Within PET-OMat-S (machine-learned potential), MgIrZn<sub>2</sub> (I-4m2) is found to have an elastic constant C44 of 62.45 GPa and a Poisson's ratio (Hill average) of 0.334.

Within GGA-PBEsol, MgTiCuZn (F-43m) is found to have an elastic constant C44 of 89.00 GPa, a Drude plasma energy (mean over directions) of 4.426 eV, a resistivity times mean free path, ρλ (mean over directions) of 11.60 10⁻¹⁶ Ω m², a Poisson's ratio (Hill average) of 0.269, a longitudinal speed of sound in a polycrystal of 5.627 km/s and a transverse speed of sound in a polycrystal of 3.164 km/s.

Cd2Zn5Te7 (R3m) was studied in Stillinger-Weber (force field), where its elastic constant C44 equals 17.13 GPa, its Poisson's ratio (Hill average) equals 0.319, its longitudinal speed of sound in a polycrystal equals 3.673 km/s, its transverse speed of sound in a polycrystal equals 1.893 km/s and its elastic Debye temperature equals 203.3 K.

LaGeBi<sub>2</sub> (P4/mmm) was studied in GGA-PBEsol, where its elastic constant C44 equals 34.71 GPa, its Poisson's ratio (Hill average) equals 0.310, its longitudinal speed of sound in a polycrystal equals 3.207 km/s, its transverse speed of sound in a polycrystal equals 1.683 km/s and its elastic Debye temperature equals 186.4 K.